Calculated properties

formula  symmetry  theory  result
Sr2Ni3RhSb4  P-4m2  r2SCAN  E_hull 15 meV atom⁻¹; cohesive energy Ec 3.93 eV/atom; DOS at the Fermi level 0.63 per eV per atom; Sommerfeld parameter γ from the bare DOS at EF 14.8 mJ/(mol K²); D_calc 7.44 g/cm^3; formation energy with SOC -0.612 eV/atom
Mg14NbGa  Amm2  r2SCAN  E_hull 100 meV atom⁻¹; cohesive energy Ec 2.03 eV/atom; DOS at the Fermi level 0.38 per eV per atom; Sommerfeld parameter γ from the bare DOS at EF 14.6 mJ/(mol K²); D_calc 2.45 g/cm^3
CaLaAu2  Fm-3m  r2SCAN  E_hull 17 meV atom⁻¹; cohesive energy Ec 4.08 eV/atom; DOS at the Fermi level 0.70 per eV per atom; Sommerfeld parameter γ from the bare DOS at EF 6.60 mJ/(mol K²); D_calc 9.44 g/cm^3; formation energy with SOC -0.876 eV/atom
3R-tantalum carbosulfide (Ta2CS2)  -  r2SCAN+rVV10  E_hull 15 meV atom⁻¹; cohesive energy Ec 7.19 eV/atom; DOS at the Fermi level 0.27 per eV per atom; Sommerfeld parameter γ from the bare DOS at EF 3.20 mJ/(mol K²); D_calc 9.12 g/cm^3; formation energy with SOC -1.075 eV/atom
La6Co3Zn  P2_1/m  r2SCAN  E_hull 115 meV atom⁻¹; cohesive energy Ec 3.93 eV/atom; DOS at the Fermi level 0.74 per eV per atom; Sommerfeld parameter γ from the bare DOS at EF 17.5 mJ/(mol K²); D_calc 6.40 g/cm^3
Cu3Au-type TiIr3  -  r2SCAN  E_hull 0.0 meV atom⁻¹; cohesive energy Ec 7.30 eV/atom; DOS at the Fermi level 0.67 per eV per atom; Sommerfeld parameter γ from the bare DOS at EF 6.32 mJ/(mol K²); D_calc 18.16 g/cm^3; formation energy with SOC -0.781 eV/atom
TaVSb4  Cm  r2SCAN  E_hull 52 meV atom⁻¹; cohesive energy Ec 3.94 eV/atom; DOS at the Fermi level 0.15 per eV per atom; Sommerfeld parameter γ from the bare DOS at EF 2.16 mJ/(mol K²); D_calc 9.11 g/cm^3; formation energy with SOC -0.132 eV/atom
HfCoAl5  P4/mmm  r2SCAN  E_hull 0.0 meV atom⁻¹; cohesive energy Ec 4.59 eV/atom; DOS at the Fermi level 0.29 per eV per atom; Sommerfeld parameter γ from the bare DOS at EF 4.83 mJ/(mol K²); D_calc 5.61 g/cm^3; formation energy with SOC -0.438 eV/atom
Cu2SbF8  C2/m  r2SCAN+U  E_hull 97 meV atom⁻¹; DOS at the Fermi level 0.16 per eV per atom; Sommerfeld parameter γ from the bare DOS at EF 4.1 mJ/(mol K²); D_calc 4.60 g/cm^3; formation energy with SOC -2.060 eV/atom
ordered Hf0.5Zr0.5AgGe2  P4mm  r2SCAN  E_hull 79 meV atom⁻¹; cohesive energy Ec 4.50 eV/atom; DOS at the Fermi level 0.37 per eV per atom; Sommerfeld parameter γ from the bare DOS at EF 3.52 mJ/(mol K²); D_calc 9.00 g/cm^3; formation energy with SOC -0.335 eV/atom
FeNi3  P4/mmm  r2SCAN  E_hull 86 meV atom⁻¹; cohesive energy Ec 4.70 eV/atom; DOS at the Fermi level 1.15 per eV per atom; Sommerfeld parameter γ from the bare DOS at EF 10.88 mJ/(mol K²); D_calc 8.88 g/cm^3
Ti2Ru5AlB2  P4/mbm  r2SCAN  E_hull 0.0 meV atom⁻¹; cohesive energy Ec 6.36 eV/atom; DOS at the Fermi level 0.54 per eV per atom; Sommerfeld parameter γ from the bare DOS at EF 12.6 mJ/(mol K²); D_calc 8.68 g/cm^3
LaAl5  Cmmm  r2SCAN  E_hull 164 meV atom⁻¹; cohesive energy Ec 3.81 eV/atom; DOS at the Fermi level 0.30 per eV per atom; Sommerfeld parameter γ from the bare DOS at EF 4.26 mJ/(mol K²); D_calc 3.78 g/cm^3
La2TiCo16  R3m  r2SCAN  E_hull 29 meV atom⁻¹; cohesive energy Ec 4.67 eV/atom; DOS at the Fermi level 0.85 per eV per atom; Sommerfeld parameter γ from the bare DOS at EF 38.0 mJ/(mol K²); D_calc 8.28 g/cm^3
Zr4CuInN2  P-6m2  r2SCAN  E_hull 105 meV atom⁻¹; cohesive energy Ec 5.89 eV/atom; DOS at the Fermi level 0.54 per eV per atom; Sommerfeld parameter γ from the bare DOS at EF 10.24 mJ/(mol K²); D_calc 7.19 g/cm^3
LaNi3Cu9  C2/m  r2SCAN  E_hull 40 meV atom⁻¹; cohesive energy Ec 4.14 eV/atom; DOS at the Fermi level 0.45 per eV per atom; Sommerfeld parameter γ from the bare DOS at EF 13.9 mJ/(mol K²); D_calc 8.72 g/cm^3